ordered PbS$_{0.6}$Se$_{0.4}$ (space group C2/m) | PBEsol | cell volume (20 atoms) 535.2 Å³
Fe1 Mn1 (space group Pm$\bar{3}$m) | r2SCAN | cell volume 26.69 Å³ | number of atoms in the cell 2
Mg3Al2Si3O12 (space group Ia-3d) | PBE0 | cell volume 1499 Å³ | number of formula units Z 8
Rb1 Sb4 Tl1 Zn4 (space group I4) | r2SCAN | cell volume 536.4 Å³ | number of formula units Z 2 | volume per atom 26.82 Å³
Sc2GaAlO6 (space group R3) | MS2 | cell volume (hexagonal axes) 311.8 Å³ | number of atoms in the cell 30 | volume per atom 10.39 Å³
K2PBr5 (space group C2) | rMS-RPBEl | cell volume 755.9 Å³ | number of atoms in the cell 16
O5 Ti1 W1 (space group I4mm) | vdW-DF-cx | cell volume 245.0 Å³ | number of atoms in the cell 14
anti-Ruddlesden–Popper Ba4As2O (space group I4/mmm) | r2SCAN | cell volume (14 atoms) 462.0 Å³
C$_{13}$H$_{14}$Br$_{2}$Ti (space group C2/c) | r2SCAN+rVV10 | cell volume 1254 Å³ | number of formula units Z 4
AuCu3-type YSn$_{3}$ | CHGNet 0.3.0 (machine-learned potential) | cell volume (Z = 1) 104.6 Å³
(NH4)2Co[B6O7(OH)6]2·4H2O (space group P-1) | r2SCAN+U+rVV10 | cell volume 589.8 Å³ | number of formula units Z 1
As2TeSe2 (space group C2/m) | r2SCAN+rVV10 | cell volume (Z = 4) 521.4 Å³